DFT results

compound  space group  case  method  remark  result
ScCoCuAl  F-43m  -  r²SCAN  -  mean net atomic charge of Sc from Bader analysis 1.48 e; mean net atomic charge of Co from Bader analysis -1.23 e; mean net atomic charge of Cu from Bader analysis -1.22 e; mean net atomic charge of Al from Bader analysis 0.98 e
a-SiO2–Cr3Pt interface  -  -  r²SCAN  a learned potential made the glass  effective metal work function 4.30 eV; vacuum work function of the electrode cleaved from the insulator 4.39 eV; work of adhesion W_ad for rigid separation 1.07 J m-2
Mg5Rh  #12  -  r²SCAN  -  width of the energy range where the principal components of Re ε differ in sign 0.00 eV; average interband ε₂ between 800 and 2500 nm 42
CrMnFe2N  #123  -  r2SCAN with spin–orbit coupling  -  spin contribution to the magnetization 1.09 T
Mg6TiO8  #225  oxygen self-interstitial (O_i)  HSE  -  (-/0) level relative to the valence band maximum 4.36 eV; (-/0) level's depth below the conduction band minimum 1.11 eV; (2-/-) level relative to the valence band maximum 4.80 eV; (2-/-) level's depth below the conduction band minimum 0.67 eV
Ca5SnTe6  #12  -  r2SCAN+rVV10  -  average electron effective mass 0.39 m0
Nb2Co3Al  #65  -  r²SCAN  -  enthalpy of formation -0.11 eV/atom
MgSn2Bi  #11  -  r2SCAN+rVV10  -  unscreened free-electron (Drude) plasma energy 5.45 eV; lowest of the three principal unscreened plasma energies 3.78 eV; lowest plasmon energy ħω_pl 13.90 eV; plasmonic quality factor −ε_1/ε_2 at 633 nm 0.70; absorptance averaged over the solar spectrum in the opaque limit 27 %; fraction of daylight transmitted by a 10-nm-thick film 13 %